Computed values

## Fe5Zn (Cmmm)
r²SCAN results
formation enthalpy: 0.01 eV atom⁻¹

## antimony trioxide (Sb2O3) (Fd-3m)
revPBE results
formation enthalpy: -1.18 eV atom⁻¹
experiment: formation enthalpy -344.3 kcal/mol for Sb4O6, or -1.493 eV/atom (senarmontite, 298 K)

## CdHgZnS3 (Pmm2)
GGA-PBEsol results
formation enthalpy: -0.55 eV atom⁻¹

## SiSSe (Cc)
GGA-PBEsol results
formation enthalpy: -0.53 eV atom⁻¹

## strontium telluride (SrTe) (P63/mmc)
r2SCAN+rVV10 results
formation enthalpy: -1.98 eV atom⁻¹

## Cs5AuO2Se (P4/mmm)
OFR2 results
formation enthalpy: -1.11 eV atom⁻¹

## MnPt2Ni9 (P-3m1)
AM05 results
remark: doubtful: it includes the strain energy of another functional's geometry
formation enthalpy: -0.06 eV atom⁻¹

## Sc3AlO6 (R-3)
r²SCAN results
formation enthalpy: -3.72 eV atom⁻¹

## Ca2LaIn9 (I4/mmm), I4/mmm atomic arrangement with 56% mixed pairs
r2SCAN+SOC results
remark: doubtful: it includes the strain energy of another functional's geometry
formation enthalpy: -0.46 eV atom⁻¹

## CuAl6Ge2 (P-62m)
r²SCAN results
formation enthalpy: 0.06 eV atom⁻¹

## MgSnAs2 (Cm)
MS-B86bl results
remark: doubtful: it includes the strain energy of another functional's geometry
formation enthalpy: -0.27 eV atom⁻¹

## HfNbN2 (Pmm2)
GGA-PBEsol results
formation enthalpy: -1.39 eV atom⁻¹

## HfSnS3 (Pnma)
HSE06+D3 results
formation enthalpy: -1.29 eV atom⁻¹

## Pt3Hg2 (P-3m1)
r²SCAN results
formation enthalpy: 0.10 eV atom⁻¹

## BiFe3O6 (Pm)
r2SCAN+U+rVV10 results
formation enthalpy: -1.56 eV atom⁻¹

## Li4Fe3CoAs4 (Pban)
r²SCAN results
formation enthalpy: -0.48 eV atom⁻¹

## HfZr2 (Cmcm)
r²SCAN results
formation enthalpy: 0.01 eV atom⁻¹

## KNaMoS4 (P21/m)
r2SCAN+rVV10 results
formation enthalpy: -1.02 eV atom⁻¹

## Ti2TcO6 (P21/c)
r2SCAN+U results
formation enthalpy: -2.78 eV atom⁻¹

## Ho2CoC (P21/m)
r²SCAN results
formation enthalpy: -0.23 eV atom⁻¹

## RbCuHgSe2 (P2/c)
r2SCAN+rVV10 results
formation enthalpy: -0.58 eV atom⁻¹

## Sr2NiCuAs2 (P-6m2)
r²SCAN results
formation enthalpy: -0.91 eV atom⁻¹

## AgInSnS4 (Imma)
r²SCAN results
formation enthalpy: -0.56 eV atom⁻¹

## LaCu2B2C (I4/mmm)
vdW-DF-cx results
remark: doubtful: it includes the strain energy of another functional's geometry
formation enthalpy: -0.23 eV atom⁻¹

## B1 barium selenide
PET-MAD-S 1.6+D3(BJ) (machine-learned potential) results
formation enthalpy: -2.44 eV atom⁻¹
experiment: formation enthalpy -364 kJ/mol (cubic)

## CaMg28CoCr2O32 (Fmm2)
HSE results
formation enthalpy: -2.67 eV atom⁻¹

## CuMn2F6 (C2/m)
r2SCAN+U results
formation enthalpy: -2.53 eV atom⁻¹

## Sc2O2Se (P-3m1)
r2SCAN+rVV10 results
formation enthalpy: -3.27 eV atom⁻¹

## Ag3F2 (Im-3m)
r2SCAN+rVV10 results
formation enthalpy: -0.68 eV atom⁻¹

## EuIr2Si2 (I4/mmm)
r2SCAN, corrected for spin-orbit coupling results
formation enthalpy: -1.04 eV atom⁻¹

## MgTa4Se8 (C2/m)
r²SCAN results
formation enthalpy: -0.98 eV atom⁻¹

## La5CoIn2 (Pbam)
r²SCAN results
formation enthalpy: -0.36 eV atom⁻¹